DFT results

According to r²SCAN, NpPt5Si in P4/mmm has a net magnetic moment μ of 0.0 μB/atom.